When tetragonal ZnIn2GeN4 in I-42m, #121 is calculated with DFT (r2SCAN), the Kurtz–Perry effective second-harmonic generation coefficient dKP is 5.06 pm/V, the maximum SHG coefficient d for parallel pump and harmonic polarizations is 6.91 pm/V and the Miller's delta is 0.023 pm/V.
We ran DFT (r2SCAN) on CuMnNp2O8 in Cmmm and found that its dNN(Mn–O) is 1.85 Å, its dNN(Cu–O) is 1.88 Å and its dNN(Np–O) is 1.96 Å.
When holes in CdZnSe2 in I-42d is calculated with r2SCAN + SOC, the peak thermoelectric power factor per relaxation time at 300 K is 6.7 ×10¹⁰ W/(m K² s), the peak thermoelectric power factor per relaxation time at 600 K is 26 ×10¹⁰ W/(m K² s) and the peak thermoelectric power factor per relaxation time at 900 K is 51 ×10¹⁰ W/(m K² s).
We ran r2SCAN+rVV10 on Ir(110)/LaAsTe(001) (remark: this method failed a lab check: work of separation) and found that its W_sep is 2.71 J/m2.
When the 119Sn Mössbauer spectrum of TiRhPdSn in I-4m2 is calculated with DFT (r2SCAN), the Sn Mössbauer isomer shift with respect to CaSnO3 or SnO2 is 1.34 mm/s, the quadrupole splitting (QS) at the Sn site is -0.55 mm/s, the Vzz at the Sn nucleus is 6.64 ×10²¹ V/m² and the EFG asymmetry parameter η at the Sn site is 0.00.
We ran DFT (r2SCAN) on trigonal CaTiRuO6 in P-3, #147 and found that its ΔHf is -2.27 eV/atom.
We ran DFT (r2SCAN) on orthorhombic LaPd8Bi2 in Immm, #71 and found that its real dielectric function ε1(633 nm) is -7.4 and its imaginary part of the relative permittivity at 633 nm is 19.
We ran EV93 on Pb3In2O5Se in P4/mmm and found that its hole effective mass (harmonic mean over directions) is 0.482 m_e.
We ran HSE06 + SOC on LiP in P21/c and found that its Seebeck coefficient S (undoped, DOS scattering, 900 K) is -277 uV/K.
When Li on Cd's site in CdZnO2 in Pna21 is calculated with hybrid DFT (HSE06) (remark: further charges may be stable), the (+1/-1) level relative to the valence band maximum is 0.21 eV and the (+1/-1) level's depth below the conduction band minimum is 1.39 eV.
We ran DFT (r2SCAN) on monoclinic Ag6Te2Se in C2/m, #12 and found that its N(EF) including spin-orbit coupling is 0.004 per eV per atom.
We ran DFT (r2SCAN) on orthorhombic LuNiGe2 in Immm, #71 and found that its C11 is 197 GPa, its C12 is 55.6 GPa, its C13 is 94.4 GPa, its C22 is 254 GPa, its C23 is 59.0 GPa and its C33 is 187 GPa.
When an orthorhombic Ca3SiO(011) slab in Imma, #74 (terminated by a half layer of O over 2 Ca) is calculated with DFT (r2SCAN), the surface energy is 1.25 J/m2.
When v_O[0] in rhombohedral CaMg3(CO3)4 in R32, #155 (18f site at (0.01, 0.21, 0.18), O-rich conditions) is calculated with DFT (r2SCAN), the unrelaxed formation energy E_f is 5.38 eV and the net moment change is 0.0 μB.
We ran DFT (r2SCAN) on tetragonal BaAl3Si in I4mm, #107 and found that its bulk modulus K is 58 GPa.
When hexagonal KZn(CO3)F in P-6c2, #188 is calculated with r2SCAN shifted to the HSE06 gap, the threshold energy for direct absorption of 1 per micrometer is 7.42 eV, the theoretical absorption onset relative to the band gap is 1.12 eV, the threshold energy for direct absorption of 10 per micrometer is 7.90 eV, the direct-transition absorption coefficient α(589 nm) is 0.00 per μm and the ideal solar cell efficiency η (thickness L = 0.5 μm, direct absorption) is 0.0 %.
We ran DFT (r2SCAN) on In2Ga2Se3S in Fmm2 and found that its lattice parameter a is 6.266 Å, its lattice parameter b is 11.38 Å, its c lattice constant is 11.44 Å, its density is 5.197 g cm⁻³ and its average nearest-neighbor distance is 2.558 Å.
We ran r2SCANh on BaCu2O4 in I41/a and found that its atomic volume is 13.2 Å³/atom.
When rhombohedral Ca4N2ClF in R-3m, #166 is calculated with DFT (r2SCAN), the atomic volume is 17.1 Å³/atom.
We ran hybrid DFT (HSE06) on tetragonal Fr2KAsH2F4 in I4/mmm, #139 (remark: without LO-TO splitting) and found that its top zone-centre optical mode is 1209 cm-1.
When monoclinic In3HfF7 in Cm, #8 is calculated with r2SCAN shifted to the HSE06 gap, the RI (long-wavelength limit) is 1.87, the optical permittivity ε_opt is 3.51, the n(589 nm) is 1.97, the birefringence in the long-wavelength limit is 0.130, the birefringence Δn at 589 nm is 0.183 and the Abbe's number is 12.
We ran WC on tetragonal MgZn2Se3 in I-4m2, #119 (remark: without LO-TO splitting) and found that its top zone-centre optical mode is 321 cm-1.
When iron at the cerium position in ceria (cerium dioxide) (at the allowed chemical potentials that minimize its formation energy) is calculated with r2SCAN with HSE06 band edges (remark: further charges may be stable), the formation energy at the VBM for charge state 0 is 3.35 eV and the formation energy at the VBM for charge state -1 is 4.78 eV.
We ran DFT (r2SCAN) on rhombohedral Ba2LaMg9 in R-3m, #166 (remark: metallic, and in good metals electrons carry most of the heat) and found that its ratio of bulk to shear moduli (K/G) is 2.27, its speed of sound (longitudinal) is 3.98 km/s, its shear-wave speed cs is 2.10 km/s, its average sound velocity is 2.34 km/s, its Debye temperature is 224 K and its minimum phonon thermal conductivity is 0.47 W m⁻¹ K⁻¹.
We ran r2SCAN+rVV10 on monoclinic Bi2IrSe4Cl in C2/m, #12 and found that its energy above the hull (EAH) is 37 meV atom⁻¹, its cohesive energy is 3.63 eV/atom, its density is 8.37 g cm⁻³ and its DFT+SOC formation energy is -0.476 eV/atom.
We ran MACE-MPA-0 (machine-learned potential) on AlTaN2O in P4mm (at 10 GPa) (remark: doubtful: it relaxed to a cell whose proportions differ from the given one's by over 8%) and found that its atomic volume is 12.5 Å³/atom.
When tetragonal Sr5Mg4In in P4/mmm, #123 is calculated with DFT (r2SCAN), the reflectance at 450 nm is 58 %, the reflectance at 550 nm is 63 %, the reflectance at 633 nm is 54 % and the reflectance at 650 nm is 54 %.
When cubic Sr2FeRuO6 in Fm-3m, #225 is calculated with r2SCAN+U, the average partial charge on strontium by Bader partitioning is 1.64 e, the average partial charge on iron by Bader partitioning is 1.94 e, the average partial charge on ruthenium by Bader partitioning is 2.12 e and the average partial charge on oxygen by Bader partitioning is -1.22 e.
We ran DFT (r2SCAN) on FrBiO3 in R-3 and found that its dNN(Bi–O) is 2.13 Å and its dNN(Fr–O) is 2.90 Å.
When Ag4SbSe5 in I4/m is calculated with DFT (r2SCAN) (remark: metallic, and in good metals electrons carry most of the heat), the ratio of bulk to shear moduli (K/G) is 2.91, the speed of sound (longitudinal) is 3.72 km/s, the shear-wave speed cs is 1.80 km/s, the average sound velocity is 2.03 km/s, the Debye temperature is 216 K and the minimum phonon thermal conductivity is 0.52 W m⁻¹ K⁻¹.
When olivine Tm2ZnS4 is calculated with r2SCANh, the ΔHf is -2.03 eV/atom.
When Ba3AlN3 in P63/m (at 600 K) is calculated with DFT (r2SCAN), the phononic part of the thermal conductivity for heat flow along the crystallographic a axis is 1.1 W m⁻¹ K⁻¹, the κL,b is 1.1 W m⁻¹ K⁻¹ and the phonon thermal conductivity parallel to c is 1.8 W m⁻¹ K⁻¹.